DFT results

* ZrNiAl2(021) slab in Cmcm, No. 63, NM calculation: r2SCAN+rVV10 γ_surf 2.13 J/m2